First-principles data

1. β-(AlxGa1−x)2O3 (x = 0.625)–β-AlInxGa1−xO3 (x = 0.5) heterointerface on β-Al0.75Ga1.25O3(010): a dielectric-dependent hybrid + SOC CBM of β-AlIn0.5Ga0.5O3 relative to β-Al1.25Ga0.75O3 -1.43 eV, calculated band gap Eg of β-Al1.25Ga0.75O3 6.59 eV, calculated band gap Eg of β-AlIn0.5Ga0.5O3 5.19 eV